Formula; Symmetry; Method; Result
CaLa3Fe; #221; DFT (r2SCAN); "PDOS(E_F) of calcium 3d orbitals per eV per atom of Ca 0.45; PDOS(E_F) of lanthanum 5d orbitals per eV per atom of La 0.98; PDOS(E_F) of lanthanum 4f orbitals per eV per atom of La 0.10; PDOS(E_F) of iron 3d orbitals per eV per atom of Fe 0.36"
Pr9Sb5O5; #85; r2SCAN+rVV10; "PDOS(E_F) of praseodymium 5d orbitals per eV per atom of Pr 0.45; PDOS(E_F) of antimony 5s orbitals per eV per atom of Sb 0.003; PDOS(E_F) of antimony 5p orbitals per eV per atom of Sb 0.075; PDOS(E_F) of oxygen 2p orbitals per eV per atom of O 0.030"
CaY2Pd9; P4/mmm; DFT (r2SCAN); "PDOS(E_F) of calcium 3d orbitals per eV per atom of Ca 0.26; PDOS(E_F) of yttrium 4d orbitals per eV per atom of Y 0.38; PDOS(E_F) of palladium 4d orbitals per eV per atom of Pd 0.42"
Mg2NiGa6; C2/m; DFT (r2SCAN); "PDOS(E_F) of nickel 3d orbitals per eV per atom of Ni 0.44; PDOS(E_F) of gallium 4s orbitals per eV per atom of Ga 0.094; PDOS(E_F) of gallium 4p orbitals per eV per atom of Ga 0.26"
Zr6IrPd; I4/mmm; DFT (r2SCAN); "PDOS(E_F) of zirconium 4d orbitals per eV per atom of Zr 0.86; PDOS(E_F) of iridium 5d orbitals per eV per atom of Ir 0.45; PDOS(E_F) of palladium 4d orbitals per eV per atom of Pd 0.28"
Sc4C2Sb; #63; DFT (r2SCAN); "PDOS(E_F) of scandium 3d orbitals per eV per atom of Sc 0.45; PDOS(E_F) of carbon 2p orbitals per eV per atom of C 0.040; PDOS(E_F) of antimony 5s orbitals per eV per atom of Sb 0.003; PDOS(E_F) of antimony 5p orbitals per eV per atom of Sb 0.23"
Y3Ru2Ge; P4/mmm; DFT (r2SCAN); "PDOS(E_F) of yttrium 4d orbitals per eV per atom of Y 0.27; PDOS(E_F) of ruthenium 4d orbitals per eV per atom of Ru 0.44; PDOS(E_F) of germanium 4s orbitals per eV per atom of Ge 0.030; PDOS(E_F) of germanium 4p orbitals per eV per atom of Ge 0.25"
Nb13W3; #38; DFT (r2SCAN); "PDOS(E_F) of niobium 4d orbitals per eV per atom of Nb 1.06; PDOS(E_F) of tungsten 5d orbitals per eV per atom of W 0.83"
Ba2Sr5; #15; DFT (r2SCAN); "PDOS(E_F) of barium 5d orbitals per eV per atom of Ba 0.44; PDOS(E_F) of strontium 4d orbitals per eV per atom of Sr 0.33"
HfCoSi3; #65; DFT (r2SCAN); "PDOS(E_F) of hafnium 5d orbitals per eV per atom of Hf 0.41; PDOS(E_F) of cobalt 3d orbitals per eV per atom of Co 0.42; PDOS(E_F) of silicon 3p orbitals per eV per atom of Si 0.11"
Sc2Rh3Zn; #164; DFT (r2SCAN); "PDOS(E_F) of scandium 3d orbitals per eV per atom of Sc 0.21; PDOS(E_F) of rhodium 4d orbitals per eV per atom of Rh 0.15; PDOS(E_F) of zinc 3d orbitals per eV per atom of Zn 0.005"
LaZn3Ti4O12; #204; r2SCAN+U; "PDOS(E_F) of lanthanum 5d orbitals per eV per atom of La 0.018; PDOS(E_F) of lanthanum 4f orbitals per eV per atom of La 0.046; PDOS(E_F) of zinc 3d orbitals per eV per atom of Zn 0.001; PDOS(E_F) of titanium 3d orbitals per eV per atom of Ti 0.59; PDOS(E_F) of oxygen 2p orbitals per eV per atom of O 0.027"